We ran DFT-r2SCAN on α-sodium aluminate (R3̄m, rhombohedral) and found that its unit cell volume (hexagonal axes) is 113.3 Å³, its number of formula units Z is 3 and its volume per atom is 9.440 Å³. We ran DFT-r2SCAN on MgCd₃Te₄ (P4̄3m, cubic) and found that its unit cell volume is 278.8 Å³ and its number of formula units Z is 1. We ran r2SCAN+rVV10 on CaAgSb (P6₃/mmc, hexagonal) and found that its unit cell volume (Z = 2) is 151.5 Å³. We ran DFT-r2SCAN on Nb2BAs (P63/mmc) and found that its unit cell volume is 119.2 Å³, its number of atoms in the cell is 8 and its volume per atom is 14.90 Å³. We ran MACE-MPA-0 (machine-learned potential) on AlIn₃Sb₃N (R3m, rhombohedral) and found that its unit cell volume (hexagonal axes, Z = 3) is 671.9 Å³. We ran DFT-r2SCAN on Ba2O (Ibam) and found that its unit cell volume is 595.9 Å³ and its number of formula units Z is 4. We ran DFT-r2SCAN on WSi₃ (P2₁/m, monoclinic) and found that its unit cell volume is 1206 Å³ and its number of atoms in the cell is 80. When Ni₂Ga₂O₅ (P222₁, orthorhombic) is calculated with r2SCAN+U, the unit cell volume is 714.2 Å³, the number of formula units Z is 8 and the volume per atom is 9.920 Å³. When Ga₂Al₂P₃As (Pmm2, orthorhombic) is calculated with GFN1-xTB (tight binding), the unit cell volume is 176.2 Å³, the number of formula units Z is 1 and the volume per atom is 22.03 Å³. We ran r2SCAN+U on Cu₅FeGa₄Rh₂O₁₃ (P6̄m2, hexagonal) and found that its unit cell volume (Z = 1) is 281.0 Å³. We ran DFT-HSE06 on MgZnTe₂ (Pna2₁, orthorhombic) and found that its unit cell volume is 501.9 Å³, its number of formula units Z is 4 and its volume per atom is 31.37 Å³. We ran DFT-r2SCAN on La₂PtO₄ (I4/mmm, tetragonal) and found that its unit cell volume is 209.7 Å³ and its number of atoms in the cell is 14. When SrHfBr₂ (P3̄m1, trigonal) is calculated with DFT-PBEsol, the unit cell volume (4 atoms) is 94.29 Å³. When Pd₂In₃ (P3̄m1, trigonal) is calculated with PBE+D3, the unit cell volume is 99.35 Å³ and the number of atoms in the cell is 5. When MgSnO₃ (magnesium metastannate) (R32, rhombohedral) is calculated with r2SCAN+D3(BJ), the unit cell volume (hexagonal axes, 30 atoms) is 334.1 Å³. We ran MACE-MPA-0 (machine-learned potential) on RhNiAg₂ (P4/mmm, tetragonal) and found that its unit cell volume (Z = 1) is 60.78 Å³ and its volume per atom is 15.19 Å³. When Ag₂SO₂ (P2₁3, cubic) is calculated with DFT-r2SCAN, the unit cell volume (40 atoms) is 614.8 Å³. We ran MACE-MPA-0 (machine-learned potential) on VRuIrPt (Pmmm, orthorhombic) and found that its unit cell volume (Z = 1) is 57.01 Å³ and its volume per atom is 14.25 Å³. When Sr₂Ni₇Cd₃O₁₄ (C2/m, monoclinic) is calculated with PBE+U, the unit cell volume (Z = 2) is 637.0 Å³. When Ag₂HgSiSe₃Te (Cm, monoclinic) is calculated with DFT-r2SCAN, the unit cell volume (16 atoms) is 434.2 Å³. When V2TiSi2C5 (P3m1) is calculated with PET-MAD-S 1.6 (machine-learned potential), the unit cell volume is 113.5 Å³ and the number of atoms in the cell is 10. When Ca₄ZnTe₅ (R3̄m, rhombohedral) is calculated with DFT-r2SCAN, the unit cell volume (hexagonal axes, Z = 3) is 922.8 Å³ and the volume per atom is 30.76 Å³. When Cs₂SrSn₄ (P2₁/m, monoclinic) is calculated with DFT-r2SCAN, the unit cell volume (14 atoms) is 601.4 Å³. When Na₂ThF₆ (Immm, orthorhombic) is calculated with r2SCAN-L, the unit cell volume is 255.3 Å³, the number of atoms in the cell is 18 and the volume per atom is 14.18 Å³. When Rb₃Li₂GaF₉ (P3̄m1, trigonal) is calculated with DFT-r2SCAN, the unit cell volume is 203.2 Å³ and the number of formula units Z is 1. We ran DFT-r2SCAN on Te4O11F2 (C2/c) and found that its unit cell volume (Z = 4) is 766.4 Å³. When Ti₂Sn₃ (Cmce, orthorhombic) is calculated with DFT-r2SCAN, the unit cell volume (Z = 8) is 837.6 Å³. When IrAl₄ (C2/m, monoclinic) is calculated with DFT-r2SCAN, the unit cell volume (10 atoms) is 164.1 Å³. We ran DFT-r2SCAN on Ba₃Lu₂O₅F₂ (I4/mmm, tetragonal) and found that its unit cell volume (Z = 2) is 416.9 Å³. When Lu3CuGeS7 (P63) is calculated with MACE-MPA-0+D3(BJ) (machine-learned potential), the unit cell volume (24 atoms) is 455.1 Å³ and the volume per atom is 18.96 Å³. We ran DFT-r2SCAN on SrLaCuN₂ (P3̄m1, trigonal) and found that its unit cell volume (Z = 2) is 208.6 Å³ and its volume per atom is 20.86 Å³. We ran DFT-PBE on YPdAs (P-62m) and found that its unit cell volume (Z = 3) is 175.8 Å³.